Simulation summary

| compound | space group | case | functional | remark | formation energy [eV/atom] |
|---|---|---|---|---|---|
| BaGaHSn | P3m1 | - | DFT-LDA | doubtful: it includes the strain energy of another functional's geometry | -0.61 |
| RbLi4F5 | F-43m | - | HSE06 hybrid DFT | - | -2.80 |
| B2Ca3H9Sb | P21 | - | r2SCAN meta-GGA | - | -0.55 |
| CuK2NbSe4 | Fddd | - | r2SCAN meta-GGA | - | -1.11 |
| Ga3IrTh2 | Pmma | no spin | DFT (PBE) | - | -0.67 |
| TcTi2 | I4/mmm | - | DFT (PBEsol) | - | -0.35 |
| VZn2 | Fd-3m | - | DFT (PBE) | - | 0.06 |
| FeH3Tb | Pm-3m | no spin | DFT (PBE) | - | -0.35 |
| CoMgMn4Ni4 | P4/m | - | r2SCAN meta-GGA | - | -0.26 |
| Zr2TaC2N | P-3m1 | - | DFT (PBEsol) | - | -1.24 |
| C2Hf3Zn | P-3m1 | - | DFT (PBE) | - | -0.71 |
| MoSb | P-6m2 | - | r2SCAN meta-GGA | - | 0.24 |
| MgPZn | P-3m1 | - | r2SCAN meta-GGA | - | -0.35 |
| ordered Ba0.75Sr0.25Sn0.75Si0.25 | C2/m | - | r2SCAN meta-GGA | - | -0.74 |
| Cs2CaPbH6 | P4/mmm | - | r2SCAN meta-GGA | - | -0.23 |
| AgGeLi2 | F-43m | - | DFT (PBEsol) | - | -0.34 |
| MgNiO2 | Fd-3m | - | r2SCAN meta-GGA | - | -2.06 |
| PaPt4Y | I4mm | - | r2SCAN meta-GGA | - | -1.20 |
| CaK2SiTe4 | I-42m | - | r²SCAN+rVV10 | - | -1.04 |
| LaAgMo2O8 | I-4 | - | r2SCAN meta-GGA | - | -2.35 |
| CaCdSn | P-62m | - | r2SCAN meta-GGA | - | -0.58 |
| Cs4UO5 | I4/m | - | r²SCAN+rVV10 | - | -2.46 |
| Cs2NiAs2 | C2/m | - | r2SCAN meta-GGA | - | -0.50 |
| CuLiMg2N2 | R3m | - | r2SCAN meta-GGA | - | -0.43 |
| O6WZn3 | R3 | - | r²SCAN+U | - | -1.88 |
| YOBr (yttrium oxide bromide) | P4/nmm | - | r²SCAN+D4 | - | -3.26 |
| BiK6Sb | Fm-3m | - | r2SCAN meta-GGA | - | -0.35 |
| Rh2VZn | I4/mmm | - | r2SCAN meta-GGA | - | -0.51 |
| PrCdCo2O6 | R32 | - | r2SCAN meta-GGA | - | -1.77 |
| FeBi2 | I4/mcm | - | r2SCAN meta-GGA | - | 0.36 |
| sulvanite-type Cu3NbTe4 | P-43m | - | HSE06 hybrid DFT | - | -0.43 |
| Br2NbS2 | C2/m | - | r²SCAN+D4 | - | -1.02 |